Computed values

| Formula | Symmetry | System | Functional | Remark | Result | experimental value |
|---|---|---|---|---|---|---|
| K2Ta3WO12 | #166 | - | DFT (r2SCAN) | - | 5d-projected local density of states at the Fermi level per eV per tantalum atom 0.027; 5d-projected local density of states at the Fermi level per eV per tungsten atom 0.016; 2p-projected local density of states at the Fermi level per eV per oxygen atom 0.55 | - |
| Y3CuSnS7 | #173 | - | DFT (r2SCAN) | - | Cu–S nearest-neighbor distance 2.21 Å; Sn–S nearest-neighbor distance 2.38 Å; Y–S nearest-neighbor distance 2.72 Å | - |
| Cd2SiTe4 | I-42m | - | r2SCAN+rVV10 | - | V_zz at the Cd nucleus 0.37 ×10²¹ V/m²; asymmetry parameter of the electric field gradient at Cd 0.00; V_zz at the Si nucleus 0.65 ×10²¹ V/m²; asymmetry parameter of the electric field gradient at Si 0.00; V_zz at the Te nucleus 37.5 ×10²¹ V/m²; asymmetry parameter of the electric field gradient at Te 0.60 | - |
| carlfriesite (CaTe3O8) | - | electron carriers | r2SCAN + spin-orbit coupling | - | Seebeck coefficient α for a doping density of 1e+18/cm³ at 300 K -442 μV/K; Seebeck coefficient α for a doping density of 1e+19/cm³ at 300 K -255 μV/K; Seebeck coefficient α for a doping density of 1e+20/cm³ at 300 K -142 μV/K; Seebeck coefficient α for a doping density of 1e+21/cm³ at 300 K -69 μV/K | - |
| Cu2SiTe3 | Cc | - | hybrid DFT (HSE06) | - | calculated min. direct gap 1.06 eV; calculated SOC-corrected band gap 0.82 eV; mass density 5.66 g/cc; decomposition energy ΔE_d (compound minus competing phases) -5 meV per atom | Cu2SiTe3 (phase not stated): density = 5.47 g/cm³ |
| lithium polonide | #225 | - | r2SCAN+rVV10 | - | bulk modulus B_0 24 GPa | - |
| thortveitite (scandium disilicate) | #12 | Sc 2p3/2 core level | hybrid DFT (HSE06) | - | binding energy with respect to the top of the valence band 398.44 eV | - |
| bct erbium rhodium boride | - | - | DFT (r2SCAN) | - | mean imaginary part of the interband dielectric function from 800 to 2500 nm 36 | - |
| triclinic La2W2O9 | - | - | DFT (r2SCAN) | - | bulk modulus of elasticity 97.6 GPa | - |
| film of Ba3GeO (010) on strontium oxide (100) | - | - | r2SCAN+rVV10 | - | ideal work of separation (W_sep) 0.684 J/m^2; shortest interfacial contact distance 2.43 Å; interface dipole (ID) 0.599 eV | - |
| Ba2HfO4 | Pbam | - | r2SCAN+rVV10 | - | calculated lowest direct bandgap 3.441 eV | - |
| Hf3In | Pm-3n | at 6 GPa | DFT-PBEsol | - | lowest optical phonon frequency at Γ (imaginary shown as negative) 84.45 cm⁻¹ | - |
| hexagonal gallium(III) phosphide | - | - | hybrid DFT (HSE06) | - | enthalpy of formation -0.5 eV per atom | GaP (F-43m): formation enthalpy = -103.8 kJ/mol (from red phosphorus) |
| rubidium tetrachlorozincate (010) covered by Nb3Pt (110) | - | - | r2SCAN+rVV10 with HSE06 band edges | this method failed a lab check: a barrier's change between two metals on one substrate | n-type SBH 1.59 eV; p-type SBH 4.37 eV | - |
| Y4PdAg2Ga | R-3m | - | DFT (r2SCAN) | - | CIELAB lightness L* 70; a* 5; b* (CIELAB color) 0.00; chroma (C*_ab) 5 | - |
| CsNaHfF6 | #163 | - | DFT (r2SCAN) | - | Pugh's ductility index (B/G) 2.59; P-wave velocity V_P 2.81 km s⁻¹; transverse acoustic velocity 1.42 km s⁻¹; average sound speed v_avg 1.59 km s⁻¹; Debye temperature θ_D 173 K; glass limit of κ_lat 0.42 W/mK | - |